Simulation summary

[r2SCAN meta-GGA] tetragonal Ca2Ni3AlSi4 (space group P-4m2, #115): n(Ni 3d) per atom summed over filled states = 8.9, occupied Ni 3d band center relative to the Fermi level = -2.24 eV, n(Al 3p) per atom summed over filled states = 2.4, occupied Al 3p band center relative to the Fermi level = -4.39 eV, n(Si 3p) per atom summed over filled states = 3.3, occupied Si 3p band center relative to the Fermi level = -3.34 eV
[r2SCAN with HSE06 band edges] monoclinic MgGa4O7 (space group C2/c, #15), N dopant on an O site, site (0.2, 0.44, 0.06), multiplicity 8, Wyckoff letter f (remark: further charges may be stable): ZPL energy for electron capture by the 0 charge state = 2.28 eV, relaxation energy for electron capture in charge state 0 = 1.15 eV, average vibrational quantum for electron capture by a centre of charge 0 = 57 meV, lower bound on the electron–phonon coupling strength (Huang–Rhys S) for electron capture at defect charge 0 = 20.0, classical NMP barrier (e⁻ capture, initial charge state 0) = 0.28 eV, vertical emission energy for radiative electron capture by the 0 state = 1.13 eV
[DFT (PBEsol)] tetragonal TaRh2Zn (space group P4/mmm, #123): lowest ω_opt(Γ) (< 0 if imaginary) = 119.2 cm^-1
[r2SCAN meta-GGA] orthorhombic K3Ga2(PO4)3 (space group Pna21, #33): theoretical E_gap = 4.60 eV
[r2SCAN meta-GGA] trigonal Tl3Sc(BO3)2 (space group P-3m1, #164): ab-plane hole mass = 1.7 m_e
[r2SCAN meta-GGA] monoclinic SrYGaTe4 (space group P21/m, #11): density = 4.85 g/cm^3, energy above the convex hull of competing phases = 83 meV atom⁻¹, cohesion energy = 3.81 eV/atom
[r2SCAN meta-GGA] tetragonal W7Ge3 (space group P4/mmm, #123): density = 15.23 g/cm^3, energy above the convex hull of competing phases = 220 meV atom⁻¹, cohesion energy = 6.52 eV/atom, DOS at the Fermi level = 0.46 per eV per atom
[r2SCAN+rVV10] Pt3Te4(0001)/LiAlGe(110) interface: closest atomic contact across the interface = 2.67 Å, interfacial dipole energy = 0.911 eV
[TPSS] Pd2Si (space group I4/mmm): density of states within about 0.4 eV of the Fermi energy = 0.458 states/eV per atom
[MACE-MPA-0 (machine-learned potential)] orthorhombic YLaCu (space group Cmcm, #63) (remark: doubtful: it relaxed to a cell whose proportions differ from the given one's by over 8%): cell volume per atom = 27.5 Å³ per atom
[r2SCAN and PBEsol+U] tetragonal Np(P2S6)2 (space group I41/a, #88): εs = 9.0
[r2SCAN+rVV10] monoclinic C14H15NO7 (space group P21, #4): energy above the ground-state hull = 275 meV atom⁻¹, cohesion energy = 4.89 eV/atom, density = 1.63 g/cm^3
[r2SCAN with HSE06 band edges] forsterite (magnesium orthosilicate) (space group Pnma, #62), P dopant on a Si site: no. of unpaired electrons for defect charge +1 = 0.00, no. of unpaired electrons for defect charge 0 = 1, no. of unpaired electrons for defect charge -1 = 0.00
[r2SCAN meta-GGA] monoclinic Ca2PuZrN4 (space group P2/m, #10): energy above the ground-state hull = 8 meV atom⁻¹, cohesion energy = 5.63 eV/atom, density = 6.92 g/cm^3, formation enthalpy with spin-orbit coupling = -1.618 eV/atom
[r2SCAN meta-GGA] CaGeSeO6 (space group P-31c), at 600 K: phononic part of the thermal conductivity = 6.3 W/m·K, κ_lat without phonon-isotope scattering = 6.3 W/m·K, polycrystalline lattice thermal conductivity (100 nm grain size) = 5.0 W/m·K, lattice thermal diffusivity (D_lat) = 1.9 mm²/s, ρc_v = 3.22 MJ/(m³ K), specific-heat-weighted anharmonic phonon linewidth in percent of frequency = 2.2
[r2SCAN meta-GGA] orthorhombic Ho3In5 (space group Cmcm, #63): imaginary part of the interband dielectric function at 0.5 eV = 76, imaginary part of the interband dielectric function at 0.75 eV = 48, imaginary part of the interband dielectric function at 1 eV = 37, imaginary part of the interband dielectric function at 1.25 eV = 31, imaginary part of the interband dielectric function at 1.5 eV = 22, imaginary part of the interband dielectric function at 2 eV = 20
[r2SCAN meta-GGA] orthorhombic Y3Mg2Au3Cd (space group Amm2, #38): average Bader charge of Y = 1.69 e, average Bader charge of Mg = 1.43 e, average Bader charge of Au = -2.51 e, average Bader charge of Cd = -0.42 e
[r2SCAN meta-GGA] tetragonal Yb2CdGe2 (space group P4/mbm, #127): electric field gradient Vzz at Cd = -0.16 ×10²¹ V/m², asymmetry parameter η of the Cd EFG tensor = 0.00, electric field gradient Vzz at Ge = -12.2 ×10²¹ V/m², asymmetry parameter η of the Ge EFG tensor = 0.04, magnitude of e²qQ/h at the Ge site = 58.0 MHz, maximum germanium nuclear quadrupole resonance (NQR) frequency = 9.66 MHz
[r2SCAN+rVV10 with HSE06 band edges] MoTeS/WSSe heterobilayer: conduction band offset ΔEc (positive if lower in WSSe) = -1.36 eV
[r2SCAN meta-GGA] tetragonal Ca2Ir4ZnP3 (space group P-4m2, #115): D(EF) with spin-orbit interaction = 0.30 per eV per atom, atomisation energy per atom including spin-orbit effects = 4.97 eV/atom
[r2SCAN with spin–orbit coupling] hexagonal Nb2VFe3 (space group P63/mmc, #194): orbital moment per Nb atom (M ∥ c) = -0.001 μB, Nb orbital moment for magnetization along the a axis = -0.007 μB
[r2SCAN meta-GGA] triclinic TlCu2SnF8 (space group P-1, #2): Cu–F nearest-neighbor distance = 1.97 Å, Sn–F nearest-neighbor distance = 1.97 Å, Tl–F nearest-neighbor distance = 2.76 Å
[r2SCAN meta-GGA] B2 AuZn (space group Pm-3m): phonon cutoff frequency = 170 cm^-1, mean vibrational frequency = 97 cm^-1, Debye temperature from the mean lattice vibrational frequency = 187 K, largest phonon band gap = 22 cm^-1, vibrational energy at 0 K = 18.1 meV atom⁻¹, mass-specific isochoric heat capacity at 298 K = 0.186 kJ/(kg K)
[r2SCAN meta-GGA] orthorhombic V2SiO4 (space group Imma, #74): bulk modulus B = 188 GPa
[r2SCAN meta-GGA] TiSnO4 (space group I41md), neutral O vacancy, site 8b at 0 0.19 0.76, O-rich: unrelaxed defect formation energy = 5.00 eV, ΔM_tot = 0.0 μB
[r2SCAN meta-GGA] tetragonal Sr2Pd3AgAl4 (space group P-4m2, #115): ε1 at 633 nm = -13, ε″(633 nm) = 12
[r2SCAN meta-GGA] rhombohedral Rb2InBiI6 (space group R3, #146), under 4 GPa: lowest ω_opt(Γ) (< 0 if imaginary) = 18.87 cm^-1
[HISS] tetragonal HfTiPd2Ge4 (space group P4mm, #99): elastic constant C33 = 211.1 GPa, elastic constant C44 = 78.00 GPa, νH = 0.288, longitudinal acoustic velocity (polycrystalline average) = 4.899 km/s, polycrystalline transverse sound velocity = 2.672 km/s, ΘD (elastic) = 351.1 K
[r2SCAN with spin–orbit coupling] orthorhombic Rb2Be2Si2O7 (space group Pnn2, #34), valence-band holes: Seebeck coefficient S at T = 600 K and doping concentration 1e+18 cm⁻³ = 759 μV/K, Seebeck coefficient S at T = 600 K and doping concentration 1e+19 cm⁻³ = 560 μV/K, Seebeck coefficient S at T = 600 K and doping concentration 1e+20 cm⁻³ = 364 μV/K, Seebeck coefficient S at T = 600 K and doping concentration 1e+21 cm⁻³ = 178 μV/K
[r2SCAN meta-GGA] orthorhombic Sr3Ga8 (space group Immm, #71): stiffness matrix element C44 = 35.9 GPa, stiffness matrix element C55 = 47.0 GPa, stiffness matrix element C66 = 33.2 GPa
[r2SCAN meta-GGA] tetragonal LaZn4Ga3 (space group P4/mmm, #123): imaginary part of the interband dielectric function at 3 eV = 21, imaginary part of the interband dielectric function at 5 eV = 6.6
[r2SCAN meta-GGA] monoclinic KLa2TaO6 (space group C2/m, #12): mass-specific isochoric heat capacity at 298 K = 0.343 kJ/(kg K)